First-principles data

With r2SCAN+rVV10, we obtain for a magnesium stannide (111)/indium phosphide (111)B junction, coincidence cell 2 a separation work of 1.18 J m⁻², a shortest interatomic distance across the interface of 2.53 Å and an interface dipole of -1.15 eV. With r2SCAN+rVV10, we obtain for I4/mmm XeF2(101) on F-43m GaAs(100) a separation work of 1.72 J m⁻², a shortest interatomic distance across the interface of 1.76 Å and an interface dipole of 2.53 eV. Calculations on a strontium metaantimonate (11-20)/yttrium chromite (110) junction with r2SCAN+rVV10 yield a separation work of 2.45 J m⁻², a shortest interatomic distance across the interface of 1.93 Å and an interface dipole of 1.75 eV. With r2SCAN+rVV10, we obtain for a MgO2H2(0001)/magnesium fluoride (101) junction a separation work of 0.276 J m⁻², a shortest interatomic distance across the interface of 1.85 Å and an interface dipole of -0.652 eV.